{"compound": "CdZn6Se7", "space_group": "R3m", "method": "PET-OMAD-S (machine-learned potential)", "volume of the unit cell (hexagonal axes) [Å³]": 972.0, "number of atoms in the cell": 42, "volume per atom [Å³]": 23.14}
{"compound": "YCu8In3", "space_group": "R3m", "method": "r2SCAN meta-GGA", "volume of the unit cell (hexagonal axes) [Å³]": 542.9, "number of atoms in the cell": 36, "volume per atom [Å³]": 15.08}
{"compound": "PtTa2S4Se2", "space_group": "C2/m", "method": "rev-vdW-DF2", "volume of the unit cell [Å³]": 363.8, "number of atoms in the cell": 18, "volume per atom [Å³]": 20.21}
{"compound": "Sr6Pb12(OH)4S15Br2", "space_group": "C2/m", "method": "vdW-DF3-opt2", "volume of the unit cell (Z = 2) [Å³]": 2076}